{"compound": "Hf2Ni9Zn intermetallic", "space_group": "P4/mmm", "method": "r2SCAN with spin–orbit coupling", "spin magnetisation [T]": 0.10}
{"compound": "barium cadmium fluoride BaCd2F7", "space_group": "I4/mmm", "method": "HSE06", "max abs(m) in F atomic spheres [Bohr magnetons]": 0.48}
{"compound": "HfZrSSe3", "space_group": "Cm", "system": "2D slab, 3L", "method": "HSE06+D3", "cleaving energy [J/m²]": 0.25}
{"compound": "BaSrAu4Ag2Zn4", "space_group": "C2/m", "system": "external pressure of 3 GPa", "method": "PBEsol", "frequency of the lowest Γ-point optical mode (negative values denote imaginary frequencies) [cm⁻¹]": 35.07}
{"compound": "cubic barium tin oxide", "method": "r2SCAN with spin–orbit coupling", "undoped Seebeck coefficient at 900 K in the density-of-states scattering model [uV/K]": -810}
{"compound": "CaCN2 (calcium carbodiimide)", "space_group": "R-3m", "system": "calcium self-interstitial, in the growth limit that most favours this defect", "method": "r2SCAN with HSE06 band edges", "remark": "further charges may be stable", "formation energy ΔEf with the Fermi level at the center of the bandgap [eV]": 2.12}
{"compound": "BaCu2SiTe4", "space_group": "I-42m", "method": "r2SCAN+rVV10", "calculated energy band gap [eV]": 0.13}
{"compound": "Mn2PdPt", "space_group": "I4/mmm", "method": "r2SCAN", "ħω_p (intraband, unscreened) [eV]": 2.67, "unscreened plasma energy (minimum over polarisation directions) [eV]": 2.52, "total solar absorptance of an opaque surface [%]": 39, "T_vis of a 10 nm film [%]": 9, "spectral width of the indefinite-permittivity range [eV]": 0.00, "mean imaginary dielectric constant ε₂ due to interband transitions at wavelengths of 800 to 2500 nm": 20}